According to LDA, Ga4 S3 Se1 (P3m1) has a cell volume (8 atoms) of 172.5 Å³.
At the GGA-PBEsol level, As1 Ga2 In2 P3 (P-4m2) shows a cell volume of 186.1 Å³ and a number of atoms in the cell of 8.
According to GGA-PBEsol, Au1 In1 Sb2 (P3m1) has a cell volume (4 atoms) of 123.9 Å³.
According to r²SCAN, Cu5Sn (Cmmm) has a cell volume (12 atoms) of 158.2 Å³.
At the r²SCAN level, Sc6Ni2Ge (Immm) shows a cell volume of 703.4 Å³, a number of formula units Z of 4 and a volume per atom of 19.54 Å³.
According to GGA-PBE, Bi2 Pt1 Ti5 (I4/mcm) has a cell volume of 608.6 Å³ and a number of atoms in the cell of 32.
According to GFN1-xTB (tight binding), Al5 As6 Ga1 (Pmm2) has a cell volume of 264.5 Å³ and a number of atoms in the cell of 12.
At the LDA level, Au1 Ge3 Sr1 (I4mm) shows a cell volume of 207.2 Å³ and a number of formula units Z of 2.
At the PET-OMat-S (machine-learned potential) level, Ca2 In1 (Pnma) shows a cell volume (12 atoms) of 390.2 Å³.
At the r²SCAN level, ZnGeTeO6 (P312) shows a cell volume (Z = 1) of 97.02 Å³.
At the optPBE-vdW level, Ca1 In2 Sb1 (P4/mmm) shows a cell volume of 113.6 Å³, a number of formula units Z of 1 and a volume per atom of 28.41 Å³.
According to PET-OMat-S (machine-learned potential), pre-perovskite PTO has a cell volume of 614.2 Å³, a number of atoms in the cell of 40 and a volume per atom of 15.36 Å³.
At the GGA-PBEsol level, Au3 Ba2 Se2 Te2 (I4/mmm) shows a cell volume of 575.4 Å³, a number of formula units Z of 2 and a volume per atom of 31.97 Å³.
According to r²SCAN0, cubic BTO (Pm-3m) has a cell volume (5 atoms) of 62.40 Å³.
At the GGA-PBEsol level, MgScNO (P4/mmm) shows a cell volume (Z = 1) of 41.94 Å³ and a volume per atom of 10.48 Å³.
According to GGA-PBE, Au1 K2 La1 Te3 (P63/mmc) has a cell volume (14 atoms) of 514.9 Å³ and a volume per atom of 36.78 Å³.
At the GGA-PBE level, ZrV2N3 (P-3m1) shows a cell volume of 59.21 Å³, a number of atoms in the cell of 6 and a volume per atom of 9.869 Å³.
At the r²SCAN+U+rVV10 level, α-molybdenum pentachloride shows a cell volume (72 atoms) of 1804 Å³.
According to GGA-PBEsol, Ni2SbAsO8 (Imm2) has a cell volume (Z = 2) of 236.3 Å³.
According to GFN1-xTB (tight binding), Al5 As2 In1 P4 (Cm) has a cell volume of 533.4 Å³ and a number of atoms in the cell of 24.
According to PET-OMat-S (machine-learned potential), potassium hexafluororuthenate(V) (R-3) has a cell volume (hexagonal axes, 24 atoms) of 384.2 Å³.
At the GGA-PBEsol level, Cd1 O1 Sc2 Zr1 (P4/mmm) shows a cell volume (Z = 1) of 85.18 Å³.
According to GGA-PBEsol, In2 Lu3 Y1 Zn2 (I4mm) has a cell volume (Z = 2) of 357.9 Å³.
According to vdW-DF-C09, palladium monosilicide (P213) has a cell volume of 114.8 Å³ and a number of formula units Z of 4.